First-principles data

When PdSeO3 in P21/m, #11 (-2.4% isotropic strain within the (001) plane) is calculated with r2SCAN+rVV10 (remark: without LO-TO splitting), the highest optical phonon frequency at Γ is 773 cm-1. We ran DFT (r2SCAN) on Mn2FePt in I-4m2, #119 and found that its per-atom electron population of the occupied Mn(3d) states is 5.6, its occupied Mn 3d band center relative to the Fermi level is -3.19 eV, its per-atom electron population of the occupied Fe(3d) states is 6.7, its occupied Fe 3d band center relative to the Fermi level is -2.88 eV, its per-atom electron population of the occupied Pt(5d) states is 9.1 and its occupied Pt 5d band center relative to the Fermi level is -4.12 eV. When Pt2O2F3 in C2/c, #15 is calculated with DFT (r2SCAN), the ΔEf is -1.02 eV atom⁻¹. We ran r2SCAN with HSE06 band edges on the point defect V(Ti) in BaMg3TiN4 in Cm, #8 (at the allowed chemical potentials that minimize its formation energy) (remark: further charges may be stable) and found that its E_form at the VBM (q = +2) is 2.95 eV, its E_form at the VBM (q = +1) is 4.11 eV, its E_form at the VBM (q = 0) is 5.59 eV, its E_form at the VBM (q = -1) is 7.39 eV, its E_form at the VBM (q = -2) is 8.47 eV and its E_form at the VBM (q = -3) is 10.07 eV. When Ti4CuZn3 in P4/mmm is calculated with DFT (r2SCAN), the net magnetic moment μ is 0.00 μ_B/atom. We ran hybrid DFT (HSE06) on Sb2F13 in P-1, #2 and found that its maximum absolute site-projected moment within F spheres is 0.13 μ_B. When Ba2CuO4 in I4/mmm, #139 is calculated with DFT (r2SCAN), the distance between the nearest copper and oxygen atoms is 1.90 angstrom and the distance between the nearest barium and oxygen atoms is 2.71 angstrom. We ran DFT (r2SCAN) on Sc9GaAl2 in P4/mmm, #123 and found that its ⟨q_Bader⟩(Sc) is 0.93 e, its ⟨q_Bader⟩(Ga) is -2.37 e and its ⟨q_Bader⟩(Al) is -2.37 e. We ran DFT (r2SCAN) on Y2NiSn3 in Cm, #8 and found that its modulus of elasticity in shear is 32.4 GPa, its Young's modulus E is 85.3 GPa, its lateral contraction ratio ν is 0.32, its calculated density is 7.06 g/cm3, its modulus of hydrostatic compression is 77.7 GPa and its AU is 1.2. When PoO2 in Fm-3m, #225 is calculated with DFT (r2SCAN) (remark: has imaginary modes), the most imaginary phonon frequency is -125 cm-1, the phonon cutoff frequency is 550 cm-1 and the maximum longitudinal phonon frequency at the Gamma point is 519 cm-1. We ran DFT (r2SCAN) on Na3Sc(PO4)2 in C2/m, #12 and found that its E(VB) − E(VB−1) is 0.29 eV. We ran DFT (r2SCAN) on K4NaCd3F12 in Im-3m, #229 and found that its cell volume per atom is 16.4 Å^3/atom. When the GaSb/HgxMg1−xSe (x = 0.3125) heterojunction, coherently strained to (110)-oriented GaSb is calculated with HSE06 + spin-orbit coupling, the hole barrier from the first layer into the second layer is 1.67 eV, the calculated Eg(first layer) is 0.593 eV and the calculated Eg(second layer) is 1.77 eV. We ran DFT (r2SCAN) on Ir2VAl in P4/mmm, #123 and found that its modulus of elasticity in shear is 145 GPa, its Young's modulus E is 368 GPa, its lateral contraction ratio ν is 0.27, its calculated density is 14.1 g/cm3, its modulus of hydrostatic compression is 261 GPa and its AU is 0.40. We ran DFT (r2SCAN) on ZrVAl in Imma, #74 and found that its ⟨q_Bader⟩(Zr) is 1.06 e, its ⟨q_Bader⟩(V) is -0.21 e and its ⟨q_Bader⟩(Al) is -0.84 e. We ran hybrid DFT (HSE06) on Zr3Mo in P4/nmm, #129 and found that its calculated VBM–CBM gap is 0.00 eV. We ran DFT (r2SCAN) on Zr2Pd2Al in C2/c and found that its modulus of elasticity in shear is 40.1 GPa, its Young's modulus E is 110 GPa, its lateral contraction ratio ν is 0.37, its calculated density is 7.76 g/cm3, its modulus of hydrostatic compression is 143 GPa and its AU is 0.84. When ZnIrTe in F-43m, #216 is calculated with r2SCAN+rVV10, the net magnetic moment μ is 0.00 μ_B/atom. We ran r2SCAN+U on Ra2Cu3O4Br2 in I4/mmm, #139 and found that its ⟨q_Bader⟩(Ra) is 1.62 e, its ⟨q_Bader⟩(Cu) is 1.10 e, its ⟨q_Bader⟩(O) is -1.23 e and its ⟨q_Bader⟩(Br) is -0.81 e. When SbB2O4F in P32, #145 is calculated with r2SCAN + spin-orbit coupling, the valence-band spin-splitting energy is 0.00 meV, the k-linear spin-splitting coefficient of the valence band is 0.06 eV Å and the spin splitting ΔCB is 96 meV. When KPb2InBr6 in R3, #146 is calculated with r2SCAN+rVV10, the magnitude of e²qQ/h at the In site is 15.8 MHz and the position of the highest-frequency peak in the indium NQR spectrum is 2.63 MHz. We ran r2SCAN + spin-orbit coupling on n-type conduction in Mg2SeS in P-4m2, #115 and found that its Seebeck coefficient α for a doping density of 1e+18/cm³ at 600 K is -422 μV/K, its Seebeck coefficient α for a doping density of 1e+19/cm³ at 600 K is -231 μV/K and its Seebeck coefficient α for a doping density of 1e+20/cm³ at 600 K is -92 μV/K. We ran DFT (r2SCAN) on La3MgAl8 in R3m, #160 and found that its zz component of the Mg electric-field-gradient tensor in its principal axis system is -0.14 ×10²¹ V/m², its electric field gradient asymmetry η at the magnesium nucleus is 0.00, its magnitude of e²qQ/h at the Mg site is 0.654 MHz and its position of the highest-frequency peak in the magnesium NQR spectrum is 0.196 MHz. When a neutral Au vacancy in BaAu3In3 in Pmmn (site 4e at 0.25 0.03 0.91, Au-rich) is calculated with DFT (r2SCAN), the ΔEf without atomic relaxation is 1.06 eV. We ran DFT (r2SCAN) on SrLa2RhO6 in P21/c, #14 and found that its distance between the nearest rhodium and oxygen atoms is 1.98 angstrom, its distance between the nearest lanthanum and oxygen atoms is 2.39 angstrom and its distance between the nearest strontium and oxygen atoms is 2.39 angstrom. We ran DFT (r2SCAN) on the (11-26) surface of YBe3O3F3 in R3 and found that its specific surface energy is 0.81 J/m2. We ran r2SCAN + spin-orbit coupling on electrons in beta-GaO(OH) in Pmn21 and found that its peak thermoelectric power factor per relaxation time at room temperature is 2.3 ×10¹⁰ W/(m K² s), its peak thermoelectric power factor per relaxation time at 600 K is 6.4 ×10¹⁰ W/(m K² s) and its peak thermoelectric power factor per relaxation time at 900 K is 12 ×10¹⁰ W/(m K² s). When the U2Ni2In(100) surface in P4/mbm, #127 (11.2 Å thin film) is calculated with DFT (LDA) (remark: doubtful), the workfunction is 3.63 eV. When Sc2Mn3Si4 in P21/c, #14 is calculated with DFT (r2SCAN), the zz component of the Sc electric-field-gradient tensor in its principal axis system is 1.43 ×10²¹ V/m², the electric field gradient asymmetry η at the scandium nucleus is 0.51, the magnitude of e²qQ/h at the Sc site is 7.62 MHz and the position of the highest-frequency peak in the scandium NQR spectrum is 1.59 MHz. We ran r2SCAN+SOC on ScHf2N in Cmmm, #65 (using the ScTi2N cell parameters) and found that its density of states within about 0.2 eV of the Fermi energy is 0.665 states/eV per atom and its Fermi velocity averaged over the Fermi surface is 3.931 10⁵ m/s. We ran DD-PBE0 on HP3-SiS2 (under an applied pressure of 6 GPa) and found that its calculated direct band gap is 3.658 eV. We ran DFT (r2SCAN) on LaOsSi3 in I4mm, #107 and found that its density of states at the Fermi level is 0.37 per eV per atom.